| Compound | Space group | System | Functional | Result |
|---|---|---|---|---|
| CdZn6O7 | R3m, rhombohedral | - | r2SCAN | lowest optical phonon at the zone centre (negative if imaginary) 29.49 cm⁻¹; mean lattice thermal conductivity at 300 K 15.12 W/(m K); lattice thermal conductivity across the c axis at 300 K 18.57 W/(m K); lattice thermal conductivity along the c axis at 300 K 8.215 W/(m K); mean lattice thermal conductivity at 300 K with a single isotope of each element 16.20 W/(m K) |
| chalcopyrite zinc silicon nitride | - | under biaxial strain of +3% in the (110) plane, other dimensions fixed | HSE06 | lowest optical phonon at the zone centre (negative if imaginary) 171.3 cm⁻¹ |
| Y2PtAg | Amm2, orthorhombic | - | HSEsol | lowest optical phonon at the zone centre (negative if imaginary) 79.68 cm⁻¹ |
| Ruddlesden-Popper Ba2ZrO4 | - | at p = 6 GPa | PBEsol | lowest optical phonon at the zone centre (negative if imaginary) 91.85 cm⁻¹; mean electronic relative permittivity 4.609; long-wavelength refractive index (mean over directions) 2.147; birefringence (extraordinary less ordinary index) 0.045 |
| Cs3Ag2Br | P4/mmm | - | r2SCAN | lowest optical phonon at the zone centre (negative if imaginary) 29.08 cm⁻¹ |
| Hf3SnO8 | P-43m, cubic | - | PET-OMat-S (machine-learned potential) | lowest optical phonon at the zone centre (negative if imaginary) 94.97 cm⁻¹ |
| Hf2Mn | I4/mmm, tetragonal | - | AM05 | lowest optical phonon at the zone centre (negative if imaginary) 83.70 cm⁻¹ |
| Nb6VAl | Cmmm | - | PET-MAD-S 1.6 (machine-learned potential) | lowest optical phonon at the zone centre (negative if imaginary) 109.0 cm⁻¹ |